Computed values

crystal; space group; theory; remark; ΔEf [eV/atom]; experiment
TiNb2Ni3Cu3Al3; Imm2; BEEF-vdW; -; -0.4; -
Mn3SnC; Pm-3m; r2SCAN; -; -0.1; -
YCuAg; C2/m; vdW-DF2; -; -0.4; -
BaTiO3; P-3m1; r2SCAN; -; -3.4; BaTiO3 (α): formation enthalpy = -1651.8 kJ/mol (298 K)
AgSbSiO5; Pnna; r2SCAN; -; -1.8; -
C14H13IN2O5; Cc; r2SCAN+rVV10; -; -0.2; -
Pd7Al; Fm-3m; r2SCAN; -; -0.3; -
K3Cd2Cl2F5; I4/mmm; r2SCAN; -; -2.5; -
Ru4IrCo5; P3m1; HSE06; doubtful: the cell isn't fully relaxed; 0.0; -
Nb3GaC; Cmcm; r2SCAN; -; -0.6; -
CsTlCu2Br3Cl; P1; r2SCAN; -; -1.0; -
RuSbPo; P2_1/c; r2SCAN; -; -0.2; -